Computed values

Compound & Symmetry & Case & Theory & Remark & Result \\
\hline
full-Heusler Co2MnSn (111)/TiSi2 (010) [Fddd] interface & - & - & r2SCAN+rVV10 & - & work of separation 4.81 J/m²; shortest distance across 2.13 Å; contact potential -0.222 eV \\
orthorhombic InLaSrO4 & Pca2_1, orthorhombic & vacant O site (Va_O), at (0.03, 0.46, 0.78), Wyckoff 4a & r2SCAN with HSE06 band edges & further charges may be stable & zero phonon line (hole capture at charge +1) 2.46 eV; relaxation energy (hole capture at charge +1) 0.97 eV; mean phonon energy (hole capture at charge +1) 44 meV; lower bound on the Huang Rhys factor (hole capture at charge +1) 21.9; classical barrier to nonradiative capture (hole capture at charge +1) 0.57 eV; emission peak if radiative (hole capture at charge +1) 1.49 eV \\
tetragonal AlPt12Zr3 & P4/mmm, tetragonal & - & r2SCAN & - & interband ε2 (3 eV) 25; interband ε2 (5 eV) 8.9 \\
tetragonal Na2LiN3H6 & P4_2/m, tetragonal & interstitial N (N_i), in equilibrium with the host's decomposition products & r2SCAN with HSE06 band edges & - & formation energy with Fermi level in mid gap 2.43 eV \\
rhombohedral NbFeBiSrO6 & R3, rhombohedral & - & PBEsol & - & volume 12.8 Å³ per atom \\
orthorhombic Al2PtZr & Cmcm, orthorhombic & - & r2SCAN & - & colour CIELAB (L*) 79; colour CIELAB (a*) -1; colour CIELAB (b*) 5; colour CIELAB (C*) 5 \\
Sr3Ga8Ti3O20 & P-1 & - & r2SCAN+U & - & elastic constant (C45) -3.0 GPa; elastic constant (C46) -0.9 GPa; elastic constant (C56) -9.1 GPa \\
Mg2Zn5O7 & Imm2 & Al substituting for Zn (site 1 of 3), 1 in 10 & WC & doubtful: it includes the strain energy of another functional's geometry & substitution energy -2.57 eV \\
tetragonal CoK5PoO2 & P4/mmm, tetragonal & - & r2SCAN+rVV10 & - & net magnetic moment 0.00 μB per atom \\
rhombohedral Nb3LaSr3O12 & R3, rhombohedral & - & r2SCAN & - & volume 13.3 Å³ per atom \\
tetragonal Sn8RhCa2 & P4/mmm, tetragonal & - & r2SCAN & metallic, and in good metals electrons carry most of the heat & bulk over shear modulus 2.24; longitudinal sound speed 3.74 km/s; transverse sound speed 1.98 km/s; mean sound speed 2.21 km/s; Debye temperature 225 K; minimum lattice thermal conductivity 0.50 W/(m K) \\
BiSb7Te12 & C2/m & - & HSE06 & - & calculated layer band gap 1.12 eV \\
GaAl3 & I4/mmm & - & r2SCAN & - & formation energy 0.05 eV per atom \\
monoclinic In2Sb4Te9 & Cm, monoclinic & two-dimensional crystal, 2 monolayers & HSE06+D3 & doubtful & surface electron affinity 4.63 eV \\
orthorhombic Nb2SrO5 & Cmmm, orthorhombic & - & PBEsol & - & bulk modulus 202 GPa \\
monoclinic FeHf2Ge2 & C2/m, monoclinic & - & r2SCAN & - & log moment slope with log volume 1.70; hydrostatic bulk modulus 145 GPa \\
orthorhombic CuY3N & Cmcm, orthorhombic & - & r2SCAN & - & bulk modulus 83 GPa \\
monoclinic H3O2 & C2/c, monoclinic & - & HSE06 & - & calculated band gap 6.29 eV \\
SiSb & C2/m & - & r2SCAN+rVV10 & - & elastic constant (C44) 19.9 GPa; elastic constant (C55) 16.0 GPa; elastic constant (C66) 28.2 GPa; elastic constant (C15) 12.4 GPa; elastic constant (C25) 6.6 GPa; elastic constant (C35) 13.9 GPa \\
gamma-B & - & T/K = 600 & r2SCAN & - & cubic forces at classical thermal displacements percent of harmonic 18; four phonon percent of heat carrying phonons scattering 14; tunnelling percent of conductivity 7 \\
As substituting for Si at the PdSi(001)/Si(111) interface & - & at a coverage of 0.65 × 10¹⁴ atoms cm⁻² & r2SCAN & an idealized interface; this method failed its lab check & shift of the electron barrier (doped less clean) 0.01 eV \\
cubic RhV2Ti & F-43m, cubic & - & r2SCAN & - & log moment slope with log volume 3.66; hydrostatic bulk modulus 164 GPa \\
Li16Nb2ON8 & R-3 & at 300 K & r2SCAN & - & cubic forces at classical thermal displacements percent of harmonic 15; four phonon percent of heat carrying phonons scattering 5; tunnelling percent of conductivity 19 \\
trigonal Ti3PO2 & P-3m1, trigonal & - & r2SCAN & - & largest atomic moment 0.82 μB; magnetisation 0.00 T; size of the spin polarisation at Fermi level 0.00 %; lead of parallel spins over the best other order -22 meV per magnetic atom \\